Calculated properties

Crystal  Method  Result
Cr(110) in contact with Nb₂C(011̄2) (anti-CdI2 structure)  r2SCAN+rVV10  reversible work per unit area to separate the interface into two free surfaces 3.70 J/m2; effective work of adhesion min(W_sep, 2γ_metal) 3.70 J/m2; angle of contact 79.5 °; equilibrium interfacial distance d0 1.95 Å
P6/mmm YCu5(10-10) on Im-3m Cr(110), fit 2  r2SCAN+rVV10  work per unit area to separate the interface into two free surfaces 3.38 J/m2; d_min (film–substrate) 2.38 Å; junction contact potential -0.390 eV